Calculated properties

Compound, Symmetry, Method, Result
orthorhombic V2WIr5, No. 55, r2SCAN meta-GGA, vanadium 3d density of states at the Fermi energy per eV per vanadium atom 0.61; tungsten 5d density of states at the Fermi energy per eV per tungsten atom 0.86; iridium 5d density of states at the Fermi energy per eV per iridium atom 0.44
orthorhombic ScZr2Zn2, No. 63, r2SCAN meta-GGA, scandium 3d density of states at the Fermi energy per eV per scandium atom 0.86; zirconium 4d density of states at the Fermi energy per eV per zirconium atom 0.90; zinc 3d density of states at the Fermi energy per eV per zinc atom 0.013
Cu2HgGeTe2Se2, C2, r2SCAN+rVV10, copper 3d density of states at the Fermi energy per eV per copper atom 0.012; mercury 5d density of states at the Fermi energy per eV per mercury atom 0.001; germanium 4s density of states at the Fermi energy per eV per germanium atom 0.001; germanium 4p density of states at the Fermi energy per eV per germanium atom 0.001; tellurium 5s density of states at the Fermi energy per eV per tellurium atom 0.00; tellurium 5p density of states at the Fermi energy per eV per tellurium atom 0.012
Ni4Zn5, I4/mmm, r2SCAN meta-GGA, nickel 3d density of states at the Fermi energy per eV per nickel atom 0.76; zinc 3d density of states at the Fermi energy per eV per zinc atom 0.010
orthorhombic LaWC2, No. 62, r2SCAN meta-GGA, lanthanum 5d density of states at the Fermi energy per eV per lanthanum atom 0.33; lanthanum 4f density of states at the Fermi energy per eV per lanthanum atom 0.065; tungsten 5d density of states at the Fermi energy per eV per tungsten atom 0.44; carbon 2p density of states at the Fermi energy per eV per carbon atom 0.12
orthorhombic MgCu6Zn5, No. 65, r2SCAN meta-GGA, copper 3d density of states at the Fermi energy per eV per copper atom 0.063; zinc 3d density of states at the Fermi energy per eV per zinc atom 0.006
orthorhombic Yb2CdSb2, No. 36, r2SCAN+rVV10, ytterbium 5d density of states at the Fermi energy per eV per ytterbium atom 0.045; ytterbium 4f density of states at the Fermi energy per eV per ytterbium atom 0.53; cadmium 4d density of states at the Fermi energy per eV per cadmium atom 0.001; antimony 5s density of states at the Fermi energy per eV per antimony atom 0.001; antimony 5p density of states at the Fermi energy per eV per antimony atom 0.035
tetragonal PdPt2Cu5, No. 139, r2SCAN meta-GGA, palladium 4d density of states at the Fermi energy per eV per palladium atom 0.17; platinum 5d density of states at the Fermi energy per eV per platinum atom 0.32; copper 3d density of states at the Fermi energy per eV per copper atom 0.14
Ru2ZnGe, Fm-3m, r2SCAN meta-GGA, ruthenium 4d density of states at the Fermi energy per eV per ruthenium atom 1.48; zinc 3d density of states at the Fermi energy per eV per zinc atom 0.055; germanium 4s density of states at the Fermi energy per eV per germanium atom 0.040; germanium 4p density of states at the Fermi energy per eV per germanium atom 0.14
tetragonal Hf8Pd3Ag, No. 123, r2SCAN meta-GGA, hafnium 5d density of states at the Fermi energy per eV per hafnium atom 0.56; palladium 4d density of states at the Fermi energy per eV per palladium atom 0.23; silver 4d density of states at the Fermi energy per eV per silver atom 0.049
rhombohedral Mg2HfNi9, No. 166, r2SCAN meta-GGA, hafnium 5d density of states at the Fermi energy per eV per hafnium atom 0.54; nickel 3d density of states at the Fermi energy per eV per nickel atom 0.76
tetragonal V3IrPt2, No. 123, r2SCAN meta-GGA, vanadium 3d density of states at the Fermi energy per eV per vanadium atom 0.94; iridium 5d density of states at the Fermi energy per eV per iridium atom 0.40; platinum 5d density of states at the Fermi energy per eV per platinum atom 0.20
Ni3Zn2Ga, P-3m1, r2SCAN meta-GGA, nickel 3d density of states at the Fermi energy per eV per nickel atom 0.72; zinc 3d density of states at the Fermi energy per eV per zinc atom 0.012; gallium 4s density of states at the Fermi energy per eV per gallium atom 0.054; gallium 4p density of states at the Fermi energy per eV per gallium atom 0.43
orthorhombic MgNiGe, No. 62, r2SCAN meta-GGA, nickel 3d density of states at the Fermi energy per eV per nickel atom 0.52; germanium 4s density of states at the Fermi energy per eV per germanium atom 0.042; germanium 4p density of states at the Fermi energy per eV per germanium atom 0.45
rhombohedral NiRh4Ge2, No. 166, r2SCAN meta-GGA, nickel 3d density of states at the Fermi energy per eV per nickel atom 1.02; rhodium 4d density of states at the Fermi energy per eV per rhodium atom 0.48; germanium 4s density of states at the Fermi energy per eV per germanium atom 0.021; germanium 4p density of states at the Fermi energy per eV per germanium atom 0.097
orthorhombic Sr4Cu3In, No. 25, r2SCAN meta-GGA, strontium 4d density of states at the Fermi energy per eV per strontium atom 0.70; copper 3d density of states at the Fermi energy per eV per copper atom 0.065; indium 5s density of states at the Fermi energy per eV per indium atom 0.027; indium 5p density of states at the Fermi energy per eV per indium atom 1.04
orthorhombic HfPdAu2, No. 59, r2SCAN meta-GGA, hafnium 5d density of states at the Fermi energy per eV per hafnium atom 0.66; palladium 4d density of states at the Fermi energy per eV per palladium atom 0.13; gold 5d density of states at the Fermi energy per eV per gold atom 0.11
Ca3NiGa3Ge2, P-62m, r2SCAN meta-GGA, calcium 3d density of states at the Fermi energy per eV per calcium atom 0.19; nickel 3d density of states at the Fermi energy per eV per nickel atom 0.21; gallium 4s density of states at the Fermi energy per eV per gallium atom 0.049; gallium 4p density of states at the Fermi energy per eV per gallium atom 0.24; germanium 4s density of states at the Fermi energy per eV per germanium atom 0.007; germanium 4p density of states at the Fermi energy per eV per germanium atom 0.33
Fe5Ni4, I4/mmm, r2SCAN meta-GGA, iron 3d density of states at the Fermi energy per eV per iron atom 0.61; nickel 3d density of states at the Fermi energy per eV per nickel atom 0.68
rhombohedral Cs3K(O2)3, No. 167, r2SCAN meta-GGA, oxygen 2p density of states at the Fermi energy per eV per oxygen atom 1.65
Ni5CuGe2, Pbam, r2SCAN meta-GGA, nickel 3d density of states at the Fermi energy per eV per nickel atom 0.47; copper 3d density of states at the Fermi energy per eV per copper atom 0.14; germanium 4s density of states at the Fermi energy per eV per germanium atom 0.011; germanium 4p density of states at the Fermi energy per eV per germanium atom 0.32
hexagonal K6InO4, No. 186, r2SCAN meta-GGA, indium 5s density of states at the Fermi energy per eV per indium atom 0.018; indium 5p density of states at the Fermi energy per eV per indium atom 0.002; oxygen 2p density of states at the Fermi energy per eV per oxygen atom 0.021
orthorhombic MgAg3Zn2, No. 65, r2SCAN meta-GGA, silver 4d density of states at the Fermi energy per eV per silver atom 0.028; zinc 3d density of states at the Fermi energy per eV per zinc atom 0.004
monoclinic La8Au2Si, No. 12, r2SCAN meta-GGA, lanthanum 5d density of states at the Fermi energy per eV per lanthanum atom 0.91; lanthanum 4f density of states at the Fermi energy per eV per lanthanum atom 0.12; gold 5d density of states at the Fermi energy per eV per gold atom 0.065; silicon 3p density of states at the Fermi energy per eV per silicon atom 0.29